formula	symmetry	theory	p-type doping limit above the valence-band top [eV]	n-type doping limit below the conduction-band bottom [eV]
SnGeO4	I41md	the study of doping limits (r2SCAN, against HSE06's band edges)	0.90	-1.72
orthorhombic CuAlTeSe	I212121	the study of doping limits (r2SCAN, against HSE06's band edges)	-0.09	0.892